According to r2SCAN meta-GGA, CaEuO2H2I2 in Cm has a total spin moment of 7.00 μB per formula unit.